First-principles data

Compound	Symmetry	Functional	Result
TiAlCo4	F-43m	MACE-MPA-0 (machine-learned potential)	cell volume 291.6 Å³; number of formula units Z 4
SnWMoS6	P3m1	rev-vdW-DF2	unit-cell volume (9 atoms) 174.1 Å³; volume per atom 19.34 Å³
W4S3Se5	Cm	GFN1-xTB (tight binding)	conventional cell volume 434.2 Å³; number of atoms in the cell 24; volume per atom 18.09 Å³
CuW2Ti	P4mm, #99	PET-MAD-S 1.6 (machine-learned potential)	unit cell volume 59.97 Å³; number of formula units Z 1
PtErGe	Pnma, #62	r2SCAN	volume of the conventional unit cell 226.4 Å³; number of atoms in the cell 12
Ag	Fm-3m	r2SCAN	volume of the unit cell 69.24 Å³; number of atoms in the cell 4
GaIn3N4	Cm, #8	HSE06	conventional cell volume 229.9 Å³; number of formula units Z 2
antiperovskite Mg3NP	-	LDA	unit cell volume 71.35 Å³; number of atoms in the cell 5
Ru3Sm2Ge5	Ibam, #72	r2SCAN	cell volume (Z = 4) 714.8 Å³
GaScN2	P4/mmm, #123	PBE	cell volume V 43.13 Å³; number of formula units Z 1
Hf2Ti2N3	R3m	PBEsol	unit cell volume (hexagonal axes) 246.6 Å³; number of formula units Z 3; volume per atom 11.74 Å³
Fe11Mo6C5	C2/m, #12	r2SCAN	volume of the conventional unit cell 491.9 Å³; number of formula units Z 2
CuNiLi2P2	P-4m2, #115	r2SCAN	unit cell volume 79.62 Å³; number of formula units Z 1
SrIn2Cl2Br2	C2/m, #12	LDA	cell volume V (Z = 2) 416.5 Å³
fcc YH2	-	B3LYP	unit cell volume (12 atoms) 143.0 Å³
OsAs4	C2221	r2SCAN	cell volume V 380.8 Å³; number of formula units Z 4
elpasolite LuKCs2F6	-	r2SCAN+rVV10	volume of the unit cell (Z = 4) 800.8 Å³; volume per atom 20.02 Å³
matlockite-type SrIF	-	r2SCAN+rVV10	cell volume V 158.3 Å³; number of atoms in the cell 6
CoFeO4H2	Pmc21, #26	r2SCAN+U+rVV10	unit cell volume (16 atoms) 136.6 Å³; volume per atom 8.540 Å³
MnVW4Se12	P-6	r2SCAN+rVV10	conventional cell volume 370.6 Å³; number of formula units Z 1
Ba4Ge2Se4TeS3	Pm, #6	r2SCAN	conventional cell volume 436.7 Å³; number of formula units Z 1
NiAu6Fe2	C2/m, #12	MACE-MPA-0 (machine-learned potential)	cell volume V (18 atoms) 290.2 Å³; volume per atom 16.12 Å³
Cr3B4	Immm	PBE0	unit cell volume (Z = 2) 119.0 Å³
ZnCd2Br6	P-3m1, #164	PET-OMAD-S+D3(BJ) (machine-learned potential)	cell volume (Z = 1) 230.4 Å³; volume per atom 25.60 Å³